With r2SCAN, we obtain for Zr3CoGe3 (space group C2/m) a minimum cobalt–germanium bond distance d_min of 2.32 angstrom, a smallest germanium–germanium separation d_min of 2.58 angstrom and a minimum zirconium–germanium bond distance d_min of 2.72 angstrom.